{"compound": "Li2NpMo2O10", "space_group": "P-1", "method": "r2SCAN shifted to the HSE06 gap", "n∞": 1.86, "high-frequency dielectric constant": 3.46, "n at 589 nm": 1.89, "birefringence in the long-wavelength limit": 0.062, "Δn at 589 nm": 0.066, "reciprocal dispersive power": 36}
{"compound": "C6H20CuN10", "space_group": "P-1", "method": "r2SCAN+rVV10 shifted to the HSE06 gap", "n∞": 1.69, "high-frequency dielectric constant": 2.86, "n at 589 nm": 1.72, "birefringence in the long-wavelength limit": 0.335, "Δn at 589 nm": 0.363, "reciprocal dispersive power": 38}
{"compound": "RaSrBr4", "space_group": "R-3m", "method": "r2SCAN+rVV10 shifted to the HSE06 gap", "n∞": 1.79, "high-frequency dielectric constant": 3.20, "n at 589 nm": 1.82, "birefringence in the long-wavelength limit": 0.001, "Δn at 589 nm": 0.001, "reciprocal dispersive power": 36}
{"compound": "C₁₅H₁₇N₃O₄S", "space_group": "P2₁, No. 4", "method": "r2SCAN+rVV10 shifted to the HSE06 gap", "n∞": 1.74, "high-frequency dielectric constant": 3.01, "n at 589 nm": 1.77, "birefringence in the long-wavelength limit": 0.241, "Δn at 589 nm": 0.271, "reciprocal dispersive power": 27}
{"compound": "AuNpO5", "space_group": "C2/m", "method": "r2SCAN shifted to the HSE06 gap + spin-orbit coupling", "n∞": 2.66, "high-frequency dielectric constant": 7.09, "n at 589 nm": 3.23, "birefringence in the long-wavelength limit": 0.710, "Δn at 589 nm": 1.271, "absorption threshold for vertical transitions at α = 1 μm⁻¹ [eV]": 2.01}
{"compound": "KHoZnSe3", "space_group": "Cmcm", "method": "r2SCAN+rVV10 shifted to the HSE06 gap", "n∞": 2.33, "high-frequency dielectric constant": 5.43, "n at 589 nm": 2.46, "birefringence in the long-wavelength limit": 0.116, "Δn at 589 nm": 0.149, "reciprocal dispersive power": 13}
{"compound": "K2PdH2F8", "space_group": "P21/c", "method": "r2SCAN shifted to the HSE06 gap", "n∞": 1.52, "high-frequency dielectric constant": 2.32, "n at 589 nm": 1.54, "birefringence in the long-wavelength limit": 0.030, "Δn at 589 nm": 0.033, "reciprocal dispersive power": 37}
{"compound": "Cd₃Rb₄F₁₀", "space_group": "I4/mmm, No. 139", "method": "r2SCAN shifted to the HSE06 gap", "n∞": 1.48, "high-frequency dielectric constant": 2.20, "n at 589 nm": 1.49, "birefringence in the long-wavelength limit": 0.002, "Δn at 589 nm": 0.002, "reciprocal dispersive power": 78}
{"compound": "RaTiP₂O₈", "space_group": "C2/m, No. 12", "method": "r2SCAN shifted to the HSE06 gap", "n∞": 1.78, "high-frequency dielectric constant": 3.16, "n at 589 nm": 1.81, "birefringence in the long-wavelength limit": 0.051, "Δn at 589 nm": 0.062, "reciprocal dispersive power": 29}
{"compound": "Bi₅O₇Br", "space_group": "Cmce, No. 64", "method": "r2SCAN+rVV10 shifted to the HSE06 gap", "n∞": 2.26, "high-frequency dielectric constant": 5.09, "n at 589 nm": 2.34, "birefringence in the long-wavelength limit": 0.029, "Δn at 589 nm": 0.033, "reciprocal dispersive power": 20}
{"compound": "Sb₃O₄F", "space_group": "Cc, No. 9", "method": "r2SCAN+rVV10 shifted to the HSE06 gap", "n∞": 2.08, "high-frequency dielectric constant": 4.32, "n at 589 nm": 2.16, "birefringence in the long-wavelength limit": 0.119, "Δn at 589 nm": 0.143, "reciprocal dispersive power": 19}
{"compound": "AcLaK₂Te₄", "space_group": "P2/m, No. 10", "method": "r2SCAN+rVV10 shifted to the HSE06 gap", "n∞": 2.40, "high-frequency dielectric constant": 5.76, "n at 589 nm": 2.66, "birefringence in the long-wavelength limit": 0.139, "Δn at 589 nm": 0.225, "absorption threshold for vertical transitions at α = 1 μm⁻¹ [eV]": 2.79}
{"compound": "WRhCr₂O₈", "space_group": "Cmmm, No. 65", "method": "r2SCAN+U shifted to the HSE06 gap", "n∞": 3.12, "high-frequency dielectric constant": 9.76, "birefringence in the long-wavelength limit": 1.453, "Δn at 589 nm": 3.763, "absorption threshold for vertical transitions at α = 1 μm⁻¹ [eV]": 1.22}
{"compound": "IrScSr₃O₆", "space_group": "R3̄c, No. 167", "method": "r2SCAN shifted to the HSE06 gap", "n∞": 2.08, "high-frequency dielectric constant": 4.34, "n at 589 nm": 2.14, "birefringence in the long-wavelength limit": 0.172, "Δn at 589 nm": 0.205, "reciprocal dispersive power": 26}
{"compound": "AgNa₂Br₂Cl", "space_group": "I4/mmm, No. 139", "method": "r2SCAN+rVV10 shifted to the HSE06 gap", "n∞": 1.81, "high-frequency dielectric constant": 3.29, "n at 589 nm": 1.85, "birefringence in the long-wavelength limit": 0.024, "Δn at 589 nm": 0.024, "reciprocal dispersive power": 31}
{"compound": "W₂MnLa₂Ra₂O₁₂", "space_group": "R3̄m, No. 166", "method": "r2SCAN+U shifted to the HSE06 gap", "n∞": 2.19, "high-frequency dielectric constant": 4.78, "n at 589 nm": 2.29, "birefringence in the long-wavelength limit": 0.080, "Δn at 589 nm": 0.121, "absorption threshold for vertical transitions at α = 1 μm⁻¹ [eV]": 2.73}
{"compound": "Na₇O₂I₂Cl", "space_group": "I4/mmm, No. 139", "method": "r2SCAN shifted to the HSE06 gap", "n∞": 1.73, "high-frequency dielectric constant": 3.00, "n at 589 nm": 1.78, "birefringence in the long-wavelength limit": 0.001, "Δn at 589 nm": 0.001, "reciprocal dispersive power": 23}
{"compound": "C₅H₆NO₃P", "space_group": "Pna2₁, No. 33", "method": "r2SCAN+rVV10 shifted to the HSE06 gap", "n∞": 1.71, "high-frequency dielectric constant": 2.91, "n at 589 nm": 1.74, "birefringence in the long-wavelength limit": 0.219, "Δn at 589 nm": 0.238, "reciprocal dispersive power": 33}
{"compound": "PdGaRhO6", "space_group": "P42nm", "method": "r2SCAN shifted to the HSE06 gap", "n∞": 3.58, "high-frequency dielectric constant": 12.8, "n at 589 nm": 2.95, "birefringence in the long-wavelength limit": 0.299, "Δn at 589 nm": 0.204, "absorption threshold for vertical transitions at α = 1 μm⁻¹ [eV]": 1.34}
{"compound": "HfNiBr₆", "space_group": "P3̄1c, No. 163", "method": "r2SCAN+U+rVV10 shifted to the HSE06 gap", "n∞": 2.06, "high-frequency dielectric constant": 4.23, "n at 589 nm": 2.13, "birefringence in the long-wavelength limit": 0.055, "Δn at 589 nm": 0.068, "reciprocal dispersive power": 18}
{"compound": "LuNa₂F₆", "space_group": "P1, No. 1", "method": "r2SCAN shifted to the HSE06 gap", "n∞": 1.73, "high-frequency dielectric constant": 3.01, "n at 589 nm": 2.02, "birefringence in the long-wavelength limit": 0.685, "Δn at 589 nm": 1.249, "absorption threshold for vertical transitions at α = 1 μm⁻¹ [eV]": 2.46}
{"compound": "Cs2PoF6", "space_group": "P-3m1", "method": "r2SCAN shifted to the HSE06 gap", "n∞": 1.60, "high-frequency dielectric constant": 2.58, "n at 589 nm": 1.62, "birefringence in the long-wavelength limit": 0.022, "Δn at 589 nm": 0.021, "reciprocal dispersive power": 46}
{"compound": "PuLa₂Li₃Se₆", "space_group": "C2/m, No. 12", "method": "r2SCAN+rVV10 shifted to the HSE06 gap", "n∞": 2.37, "high-frequency dielectric constant": 5.62, "n at 589 nm": 2.50, "birefringence in the long-wavelength limit": 0.122, "Δn at 589 nm": 0.154, "absorption threshold for vertical transitions at α = 1 μm⁻¹ [eV]": 2.62}
{"compound": "orthorhombic Zn₂BaAs₂", "method": "r2SCAN shifted to the HSE06 gap", "n∞": 3.46, "high-frequency dielectric constant": 12.0, "n at 589 nm": 4.17, "birefringence in the long-wavelength limit": 0.115, "Δn at 589 nm": 0.478, "absorption threshold for vertical transitions at α = 1 μm⁻¹ [eV]": 1.44}